DFT results

Formula	Space group	Case	Functional	Remark	Result
Zn4HgS5	R3m, rhombohedral	-	DFT-PBEsol	without LO-TO splitting	ω_max(Γ) 338 cm^-1
LaPdBi	F-43m	-	DFT-r2SCAN	-	incompressibility 77 GPa
MgCd3S2Se2	R3m, rhombohedral	-	CAM-B3LYP+SOC	-	computed electronic band gap 4.20 eV
KHgSbS3	C2/c	-	r2SCAN+rVV10 and r2SCAN	-	electron Fröhlich coupling constant 2.37; conduction-band polaron binding energy 49 meV; electron polaron mass 1.1 m0; Frohlich coupling strength for holes 3.41; Eb (hole polaron) 71 meV; effective longitudinal optical phonon frequency 20 meV
BiAsSe3	R3m, rhombohedral	-	r2SCAN+rVV10	-	incompressibility 37 GPa
WMo3SSe7	P3m1, trigonal	pressurized to 1.5 GPa	rVV10	-	lowest zone-center optical phonon frequency (negative if imaginary) 19.26 cm^-1
Li11Ni13O32	R32, rhombohedral	double counting: following, bands: r2scan, kelvin: 600	r2SCAN+DMFT at 600 K, paramagnetic	-	energy gap from paramagnetic DMFT 0.0 eV; DMFT mass enhancement 1.07; Sommerfeld coefficient γ per formula unit from DMFT 49.3 mJ/(mol K²); largest long-lived local moment along one axis in paramagnetic DMFT 0.05 μ_B; highest DMFT-calculated instantaneous local moment along the quantization axis 1.18 μ_B
TlWH2Cl8	P-1, triclinic	-	DFT-HSE06	-	magnitude of the largest W magnetic moment within atomic spheres 0.59 μ_B
ZnPaBr6	C2/m, monoclinic	-	r2SCAN+rVV10	-	V/N 31.0 Å³/atom
Cd4SeS3	P-43m, cubic	-	Stillinger-Weber (force field)	-	V/N 25.5 Å³/atom
Ba4ZnCd	Cmmm, orthorhombic	(001)-plane biaxial strain: -1.5%	DFT-r2SCAN	-	D(E) averaged from about 0.2 eV below to about 0.2 eV above EF 1.023 states/eV per atom; strain energy Es 2.039 meV per atom; mean biaxial stress (tension positive) -0.476 GPa
strontium azide (Sr(N3)2)	Fddd, orthorhombic	(011) face, N termination above N, N and Sr, from the bulk band edges	DFT-HSE06	-	surface electron affinity χ 2.23 eV
YSc2Zn9	R-3m, rhombohedral	-	DFT-r2SCAN	-	ΔEf -0.38 eV atom⁻¹
Ta2Rh6B	Fm-3m, cubic	-	DFT-r2SCAN	-	electronic DOS at the Fermi energy 0.53 per eV per atom
Li2CrTiS4	P2/m, monoclinic	-	DFT-r2SCAN	-	V/N 16.0 Å³/atom
Ca5NbN5	Cm, monoclinic	-	DFT-r2SCAN	-	NLO coefficient d_powder 21.6 pm/V; maximum SHG coefficient d for parallel pump and harmonic polarizations 44.5 pm/V; Miller's ratio 0.193 pm/V